DFT results

V2FePtN (space group P4/mmm); r²SCAN; V 3d orbital occupancy per atom 3.8; vanadium 3d band centre (filled states only, Fermi level at zero) -2.31 eV; Fe 3d orbital occupancy per atom 6.5; iron 3d band centre (filled states only, Fermi level at zero) -3.24 eV; Pt 5d orbital occupancy per atom 9.0; platinum 5d band centre (filled states only, Fermi level at zero) -3.84 eV
orthorhombic Y₂Mg₃Ni₂ (space group Cmmm); r²SCAN; nearest-neighbour spacing d(Ni–Ni) 2.45 Å; shortest Y–Ni distance 2.78 Å; shortest Mg–Ni distance 2.86 Å; nearest-neighbour spacing d(Mg–Mg) 3.16 Å
cubic Fr₃CrH₆ (space group Fm-3m); r²SCAN; mean Bader basin volume V_Bader of Fr 40.8 Å³; mean Bader basin volume V_Bader of Cr 11.6 Å³; mean Bader basin volume V_Bader of H 12.4 Å³
trigonal KPuTiO₆ (space group P-31c); r²SCAN; shortest Ti–O distance 1.97 Å; shortest Pu–O distance 1.99 Å; shortest K–O distance 2.75 Å
monoclinic Cu₂CdGeSeS₃ (space group Cm), at 300 K; r²SCAN; a-axis lattice thermal conductivity of a single 100 nm grain 2.1 W/m-K; intragranular κ_lat along the b axis (grain size 100 nm) 2.1 W/m-K; κ_L along c in a single 100 nm grain 1.7 W/m-K
Rb2CaZrSe4 (space group P2/m); HSE; theoretical energy band gap 1.55 eV
tetragonal CaMgCu (space group P4/nmm); GGA-PBEsol; bulk resistivity at room temperature 8.9 μΩ·cm
monoclinic Co₂Ni₂Pt₃ (space group C2/m); r²SCAN; plasma frequency ω_p 5.31 eV; rms electron group velocity at E_F 4.13 ×10⁵ m/s; ρ·λ 9.29 ×10⁻¹⁶ Ω m²; lowest plasma frequency ω_p 4.71 eV; maximum plasma frequency 6.11 eV; figure of merit ρλ along the optimal transport axis 6.87 ×10⁻¹⁶ Ω m²
orthorhombic Co₃Cu (space group Pmmn); HSE (remark: doubtful: the cell isn't fully relaxed); magnetic moment per atom 1.49 μB/atom
Ba3Pt7Ga2 (space group C2/m); r²SCAN; cell volume per atom 20.4 A^3/atom
trigonal LiFeTaS₃ (space group P3m1); r²SCAN+rVV10; magnetic moment per atom 0.00 μB/atom
monoclinic Ag₃Ni₃TeO₈ (space group C2/m); r²SCAN+U; resistivity–mean free path product along the worst axis 52.5 ×10⁻¹⁶ Ω m²; degree of transport spin polarisation 42 %